stannite-type copper magnesium tin sulfide | DFT-r2SCAN | density 4.01 g/cm³ | energy above competing phases 17 meV/atom | cohesive energy 3.80 eV/atom
Pd2Hg [Cmmm] | r2SCAN+rVV10 | density 14.02 g/cm³ | cohesive energy 3.42 eV/atom | states at Fermi level 0.37 per eV per atom
OsOCl2 [Immm] | r2SCAN+rVV10 | density 6.33 g/cm³ | energy above competing phases -57 meV/atom | cohesive energy 4.40 eV/atom | states at Fermi level 0.22 per eV per atom
Ir2Zn2In [I4/mmm] | DFT-r2SCAN | density 14.11 g/cm³ | cohesive energy 4.15 eV/atom | states at Fermi level 0.17 per eV per atom
ordered InSb0.25As0.75 [P-43m] | DFT-PBEsol | density 5.608 g/cm³ | mean distance to the nearest neighbour 2.672 Å | lattice constant a 6.202 Å | mean distance from As to its 4 nearest neighbours 2.658 Å | mean distance from Sb to its 4 nearest neighbours 2.773 Å
Pd6Si2P [P-62m] | DFT-r2SCAN | density 9.48 g/cm³ | energy above competing phases 16 meV/atom | cohesive energy 4.76 eV/atom | states at Fermi level 0.16 per eV per atom
manganese metavanadate [I4/mmm] | r2SCAN+U | density 1.63 g/cm³ | energy above competing phases 66 meV/atom
Tm(OH)3 [Cc] | optB86b-vdW | density 5.63 g/cm³ | energy above competing phases 26 meV/atom [expt.: Tm(OH)3 (P63/m): density 6.28 g/cm³]
RbRhF4 [I4/mcm] | DFT-r2SCAN | density 4.72 g/cm³ | cohesive energy 3.87 eV/atom
LiMgH2(BH4) [C2] | DFT-r2SCAN | density 0.99 g/cm³ | cohesive energy 2.89 eV/atom
InAl2N3 [I-4m2] | DFT-PBEsol | density 4.870 g/cm³ | mean distance to the nearest neighbour 1.947 Å | lattice constant a 3.234 Å | lattice constant c 13.75 Å | mean distance from the Al site to its 4 nearest neighbours 1.914 Å
RbLa2Br4Cl [I4/mcm] | DFT-r2SCAN | density 4.69 g/cm³ | energy above competing phases 43 meV/atom | cohesive energy 4.01 eV/atom
RbGeBr3 [Pc] | r2SCAN+rVV10 | density 3.90 g/cm³ | cohesive energy 3.04 eV/atom
Zn3(AsO4)2 [P-3] | DFT-r2SCAN | density 4.68 g/cm³ | energy above competing phases 35 meV/atom | cohesive energy 4.02 eV/atom [expt.: Zn3(AsO4)2 (phase not stated): density 4.913 g/cm³ (288 K)]
orthorhombic LaGaO3 [Pnma] | DFT-PBE | density 6.949 g/cm³ | mean distance to the nearest neighbour 2.094 Å | lattice constant a 5.595 Å | lattice constant b 7.883 Å | lattice constant c 5.561 Å | mean distance from the Ga site to its 6 nearest neighbours 2.018 Å [expt.: density 7.208 g/cm³ (perovskite, from unit-cell volume), a = 3.89 Å (perovskite, on the paper's own axes)]
PtThTe [I4/mmm] | DFT-r2SCAN | density 11.64 g/cm³ | energy above competing phases 113 meV/atom | cohesive energy 5.89 eV/atom | states at Fermi level 0.30 per eV per atom